Computed values

According to mBEEF, IrTaGe (P-6m2) has a unit cell volume (3 atoms) of 44.52 Å³.